First-principles data

Crystal; Space group; Method; Result
Cs3Na2Cl5; P4/mmm; GGA-PBE; "unit-cell volume 309.3 Å³; number of formula units Z 1"
La2H5; I41/amd; GGA-PBEsol; volume of the unit cell (Z = 4) 340.9 Å³
Mg6MnAs2; P-62m; PET-OMat-S (machine-learned potential); unit-cell volume (9 atoms) 177.1 Å³
Cs3InS3; C2/m; r2SCAN+rVV10; "unit cell volume 1028 Å³; number of atoms in the cell 28"
PtGeSi; F-43m; HSEsol; unit cell volume (12 atoms) 198.2 Å³
KOsF6; R-3m; SevenNet-0 (machine-learned potential); unit-cell volume (hexagonal axes, Z = 3) 392.2 Å³
AuAsSe; Cm; LDA; "cell volume 239.1 Å³; number of atoms in the cell 12"
La3Y3ScSe8; R-3m; r2SCAN+rVV10; volume of the conventional unit cell (hexagonal axes, 45 atoms) 1206 Å³
A15 Cr3Ga; Pm-3n; r2SCANh; cell volume V (8 atoms) 120.4 Å³
Nb3Al5; Cmmm; MS2; "unit cell volume 259.5 Å³; number of formula units Z 2"
CoIr; C2/m; GGA-PBE; "unit-cell volume (8 atoms) 102.5 Å³; volume per atom 12.81 Å³"
TiCuGeSi; P4/nmm; LDA; "unit cell volume 110.2 Å³; number of atoms in the cell 8; volume per atom 13.77 Å³"